Calculated properties

At the rev-vdW-DF2 level, InTeF in P-1 shows a cell volume V of 151.5 Å³ and a number of formula units Z of 2.
At the PBEsol level, FeS in Fm-3m (remark: not the ground state) shows a cell volume (8 atoms) of 106.1 Å³.
At the PBE level, ordered IrGe0.5Si0.5 in P21, monoclinic shows a conventional cell volume of 113.7 Å³ and a number of atoms in the cell of 8.
At the r2SCAN level, In6B in Imm2, orthorhombic shows a volume of the conventional unit cell of 1343 Å³ and a number of formula units Z of 8.
According to r2SCAN, TiV2WO10 in Pmn21, orthorhombic has a unit-cell volume (Z = 2) of 434.9 Å³ and a volume per atom of 15.53 Å³.
At the PBEsol level, U2N2ICl in P4mm, tetragonal shows a conventional cell volume of 122.8 Å³, a number of formula units Z of 1 and a volume per atom of 20.47 Å³.
According to PBEsol, Ca2As2O7 in P-1 has a volume of the conventional unit cell of 317.2 Å³ and a number of formula units Z of 2.
According to r2SCAN, YRuSn2 in Cmcm, orthorhombic has a cell volume of 346.7 Å³ and a number of formula units Z of 4.
At the r2SCAN+rVV10 level, Li2MnN2 in I-4, tetragonal shows a volume of the unit cell of 200.6 Å³ and a number of atoms in the cell of 20.
At the LAK level, Ba2CdO3 in P-3m1, trigonal shows a unit-cell volume of 113.0 Å³, a number of atoms in the cell of 6 and a volume per atom of 18.83 Å³.
At the r2SCAN+D3 level, KSb5S8 in Pc, monoclinic shows a volume of the conventional unit cell (Z = 4) of 1443 Å³.
At the r2SCAN level, LaRuC2 in Cmcm shows a unit-cell volume of 229.3 Å³ and a number of atoms in the cell of 16.